Calculated properties

hexagonal gallium(III) nitride, pair made of substitutional In on the Ga site and substitutional Zn on the Ga site
functional: r2SCAN
lowest energy found at a separation of 4.5 Å relative to the nearest-neighbor pair (charge state -1): -0.03 eV

zinc-blende ZnTe, pair made of substitutional Al on the Zn site and substitutional Cl on the Te site
functional: r2SCAN
remark: Al_Zn–Cl_Te can rearrange into a lower defect
lowest energy found at a separation of 5.07 Å relative to the nearest-neighbor pair (charge state +2): 0.03 eV

zinc-blende aluminium arsenide, pair made of substitutional Te on the As site and substitutional Te on the As site
functional: r2SCAN
lowest energy found at a separation of 5.68 Å relative to the nearest-neighbor pair (charge state +2): -0.09 eV

monoclinic zirconium oxide (P2_1/c), oxygen–zirconium divacancy
functional: r2SCAN
lowest energy found at a separation of 3.61 Å relative to the nearest-neighbor pair (charge state -2): 1.54 eV
lowest energy found at a separation of 3.75 Å relative to the nearest-neighbor pair (charge state -2): 1.88 eV
lowest energy found at a separation of 3.96 Å relative to the nearest-neighbor pair (charge state -2): 1.70 eV
lowest energy found at a separation of 4.31 Å relative to the nearest-neighbor pair (charge state -2): 1.79 eV
lowest energy found at a separation of 4.57 Å relative to the nearest-neighbor pair (charge state -2): 1.64 eV
lowest energy found at a separation of 4.91 Å relative to the nearest-neighbor pair (charge state -2): 1.67 eV

zinc-blende GaAs (F-43m), Mg on Ga's site next to Si on As's site
functional: r2SCAN
lowest energy found at a separation of 4.7 Å relative to the nearest-neighbor pair (charge state -2): -0.66 eV

wurtzite zinc(II) oxide (P6_3mc), pair made of substitutional Na on the Zn site and substitutional Na on the Zn site
functional: r2SCAN
lowest energy found at a separation of 4.56 Å relative to the nearest-neighbor pair (charge state -2): -0.26 eV